Calculated properties

With LDA, we obtain for Ca2Cd3Se4Te (Cm) (+2.25% uniaxial strain along [100], other dimensions held) a computed band gap of 0.48 eV. With LAK, we obtain for Mg$_4$IrAgSn$_2$ (P$\bar{6}$m2, hexagonal) a computed band gap of 0.00 eV. With r²SCAN, we obtain for Y$_2$Pt$_3$InAl$_4$ (P$\bar{4}$m2, tetragonal) a states at the Fermi level per eV per atom of its element (Y 4d) of 0.87, a states at the Fermi level per eV per atom of its element (Pt 5d) of 0.25, a states at the Fermi level per eV per atom of its element (In 5s) of 0.023, a states at the Fermi level per eV per atom of its element (In 5p) of 0.26 and a states at the Fermi level per eV per atom of its element (Al 3p) of 0.44. Calculations on Cs$_3$KTl$_2$H$_6$ (P$\bar{3}$m1, trigonal) with r2SCAN + SOC yield a valence spin splitting of 0.00 meV, a valence spin splitting coefficient α of 0.00 eV Å, a conduction spin splitting of 0.00 meV and a conduction spin splitting coefficient α of 0.00 eV Å. Calculations on Y$_3$MgAl$_8$ (P3m1, trigonal) with r²SCAN yield a mean Bader charge (Y) of 1.38 e, a mean Bader charge (Mg) of 1.51 e and a mean Bader charge (Al) of -0.71 e. With MS1, we obtain for Y$_2$Fe$_4$Si$_3$Ge (Amm2, orthorhombic) (+2.4% (001) biaxial strain, out-of-plane dimension fixed) a computed band gap of 0.00 eV. Calculations on SrPbMo$_2$O$_8$ (I$\bar{4}$m2, tetragonal) with r²SCAN yield a computed least direct gap of 4.17 eV and a computed band gap with spin-orbit coupling of 3.88 eV. With r²SCAN, we obtain for a neutral C vacancy defect in ZnC$_4$O$_4$·2H$_2$O (C2/c, monoclinic) (8f (0.04, 0.37, 0.34), under carbon-rich growth conditions) a change of net moment of 0.0 μB.